Computed values

crystal & symmetry & theory & phonon contribution to the basal-plane electrical resistivity at 300 K [uOhm cm] & c-axis electron-phonon resistivity at 300 K [uOhm cm] & λ_ep & electron mean free path at 300 K [nm] \\
\hline
GaAl5 intermetallic & No. 164 & DFT (r2SCAN) & 3.795 & 3.450 & 0.493 & 16.90 \\